DFT results

| Compound | Symmetry | Case | Method | Remark | Result |
|---|---|---|---|---|---|
| Ca2SnO2S2 | C2/m | (20-1) surface, ending in Ca over O | DFT (r2SCAN) | - | calculated gap at face 2.76 eV |
| fcc Pt(100) on a PbFCl-type NdSF(001) substrate | - | - | r2SCAN+rVV10 with HSE06 band edges | this method failed a lab check: a barrier's change between two metals on one substrate; 4f levels left out | electron barrier -0.03 eV; hole barrier 2.08 eV |
| K2UBr6 | P-31m | - | r2SCAN+rVV10 | - | exfoliation energy 7.2 meV/Å²; exfoliation energy 44 meV/atom; exfoliation energy from a better stacking 8.4 meV/Å² |
| Y-Ir-Zn compound Y6IrZn5 | Cmmm, No. 65 | - | DFT (r2SCAN) | - | states at the Fermi level per eV per atom of its element (Y 4d) 0.80; states at the Fermi level per eV per atom of its element (Ir 5d) 0.15; states at the Fermi level per eV per atom of its element (Zn 3d) 0.013 |